Calculated properties

| Crystal | Space group | Method | Remark | Result |
|---|---|---|---|---|
| Al3N4Ti | #215 | r²SCAN | - | total spin moment 0.83 μB/formula unit |
| CaFeO6SnSr | #216 | LDA+U | - | net moment per formula unit 4.02 μB |
| ClGeSbTe2 | #160 | r²SCAN+rVV10 | - | net moment per formula unit 0.00 μB |
| Br6GeK2 | #225 | r²SCAN | - | total magnetic moment 0.00 μB per formula unit |
| La3Ni8Rh | R-3m | r²SCAN | - | magnetic moment 1.75 μB/formula unit |
| GdKTe2 | #166 | r²SCAN+SOC | other calculations of this phase find no net moment | total spin moment 6.98 μB/formula unit |
| SnGe2O6 | P42/mnm | r²SCAN | - | magnetic moment 0.00 μB per formula unit |
| CsO8Pt4 | #166 | r²SCAN | - | total magnetic moment per formula unit 1.00 μ_B |
| AgI12K5Pb3 | #6 | r²SCAN | - | total spin moment 0.00 μB per formula unit |
| antiperovskite Fe3NNi | - | GGA-PBEsol | - | magnetic moment 7.63 μB per formula unit |
| ZnBeSi2N4 | Pc | r²SCAN+rVV10 | - | magnetic moment 0.00 μB/formula unit |
| Ga2Ge3In | #160 | r²SCAN | - | magnetic moment 0.00 μB/formula unit |
| blue gold (AuIn2) | - | r²SCAN+rVV10 | - | magnetic moment 0.00 μB per formula unit |
| FeGeMn8 | #129 | r²SCAN | - | net moment 9.05 μB/formula unit |
| AuMnPd | #107 | GGA-PBEsol | not the ground state | magnetic moment 4.06 μB per formula unit |
| MnOs | #51 | r²SCAN | - | total magnetic moment per formula unit 0.00 μ_B |
| Fe3GaLa6Mn4O24Sr | #146 | HSE | - | net moment 0.00 μB/formula unit |
| AgB2CuSe4 | #17 | r²SCAN | - | magnetic moment per formula unit 0.00 μB |
| BCl2KO3Zn2 | #155 | HSE | - | total magnetic moment 0.00 μB per formula unit |
| InPt2Sn | #187 | GGA-PBEsol | - | total magnetic moment per formula unit 0.00 μ_B |
| Cs4BeGa3Ti3O12(AsO4) | P1 | r²SCAN | - | total spin moment per formula unit 0.00 μB |
| Sc2Mn12GaGe11 | P-6m2 | r²SCAN | - | magnetic moment 0.53 μB/formula unit |
| Bi5NbO15TiW | #9 | r²SCAN | - | total magnetic moment per formula unit 0.00 μB |
| CsO6TeV | #46 | r²SCAN+U | - | net magnetic moment 0.00 μB/formula unit |